Formula  Space group  Theory  Result
triclinic C<sub>14</sub>H<sub>8</sub>Mn<sub>2</sub>MoN<sub>12</sub>  P-1, no. 2  r2SCAN+rVV10  elastic constant (C45) 1.4 GPa; elastic constant (C46) -1.6 GPa; elastic constant (C56) -0.8 GPa
trigonal OS<sub>2</sub>Sr<sub>3</sub>  P-3m1, no. 164  r²SCAN  elastic constant (C11) 97.9 GPa; elastic constant (C12) 45.0 GPa; elastic constant (C13) 38.1 GPa; elastic constant (C33) 106 GPa; elastic constant (C44) 45.8 GPa; elastic constant (C14) 1.5 GPa
triclinic diniobium pentoxide (Nb<sub>2</sub>O<sub>5</sub>)  P1, no. 1  r²SCAN  elastic constant (C24) -0.8 GPa; elastic constant (C25) 0.1 GPa; elastic constant (C26) 0.0 GPa; elastic constant (C34) -8.0 GPa; elastic constant (C35) -0.4 GPa; elastic constant (C36) 0.1 GPa
triclinic La<sub>11</sub>O<sub>36</sub>V<sub>12</sub>  P1, no. 1  r2SCAN+U  elastic constant (C44) 87.3 GPa; elastic constant (C55) 77.0 GPa; elastic constant (C66) 83.8 GPa; elastic constant (C14) -8.4 GPa; elastic constant (C15) -9.9 GPa; elastic constant (C16) 0.7 GPa